| formula | space group | system | theory | remark | result |
|---|---|---|---|---|---|
| trigonal Hf6N | P-31c, No. 163 | - | r²SCAN | - | first-neighbor distance r(Hf–N) 2.24 Å |
| hexagonal Pt7Mg12La2 | P-6, No. 174 | - | r²SCAN | - | plasma frequency 3.64 eV; root-mean-square Fermi velocity 4.95 ×10⁵ m/s; product of resistivity and mean free path 20.1 ×10⁻¹⁶ Ω m²; minimum unscreened plasma frequency 3.40 eV; maximum Drude plasma frequency 4.06 eV; product of resistivity and electron mean free path along the most favourable axis 15.3 ×10⁻¹⁶ Ω m² |
| cubic Cu2Ba | Fd-3m, No. 227 | - | DFT-LDA | - | volume 19.1 Å3/atom |
| monoclinic Nb2PbSrO8 | C2/m, No. 12 | - | HSE | - | volume 17.3 Å3/atom |
| hexagonal SnHf4SiC2 | P-6m2, No. 187 | - | r²SCAN | - | interband part of Im ε(ω) at a photon energy of 3 eV 14; interband part of Im ε(ω) at a photon energy of 5 eV 9.7 |
| amorphous ZrO2 | - | Cl on O's site | HSE | this method failed its lab check; a learned potential made the glass; the carrier often lies away from the defect | std. dev. of the +1/0 charge transition level (above VBM, over sites) 0.16 eV; std. dev. of the 0/-1 charge transition level (above VBM, over sites) 0.21 eV; std. dev. of the +1/-1 charge transition level (above VBM, over sites) 0.17 eV |
| cubic ordered Cd0.25Zn0.75S | P-43m, No. 215 | - | r2SCAN shifted to the HSE06 gap | - | optical absorption edge at 10 μm⁻¹ (direct transitions only) 4.14 eV; α_direct at λ = 589 nm 0.00 per μm; ideal solar cell efficiency for a 0.5 μm thick absorber with direct absorption only 4.9 % |
| orthorhombic SnRa2 | Pnma, No. 62 | - | HSE | - | theoretical lowest direct bandgap 0.24 eV |
| tetragonal InMg4Ba2Ge3 | P-4m2, No. 115 | - | r²SCAN | - | electron occupation of the 4s subshell per germanium atom 1.7; centroid of the occupied Ge 4s PDOS (EF = 0) -8.01 eV; electron occupation of the 4p subshell per germanium atom 4.1; centroid of the occupied Ge 4p PDOS (EF = 0) -1.77 eV |
| La5Se5S | C2/m | - | r2SCAN+rVV10 | - | partial DOS of La 5d states at EF per eV and La atom 0.62; partial DOS of La 4f states at EF per eV and La atom 0.11; partial DOS of Se 4p states at EF per eV and Se atom 0.047; partial DOS of S 3p states at EF per eV and S atom 0.034 |
| Li2O | P42/mnm | electrons | r2SCAN with spin–orbit coupling | - | Seebeck coefficient S at T = 900 K and doping concentration 1e+18 cm⁻³ -634 uV/K; Seebeck coefficient S at T = 900 K and doping concentration 1e+19 cm⁻³ -436 uV/K; Seebeck coefficient S at T = 900 K and doping concentration 1e+20 cm⁻³ -243 uV/K; Seebeck coefficient S at T = 900 K and doping concentration 1e+21 cm⁻³ -87 uV/K |
| LiPr2OsO6 | P21/c | - | r²SCAN | - | elastic stiffness C44 84.1 GPa; elastic stiffness C55 69.1 GPa; elastic stiffness C66 60.2 GPa; elastic stiffness C15 5.3 GPa; elastic stiffness C25 -4.4 GPa; elastic stiffness C35 -2.4 GPa |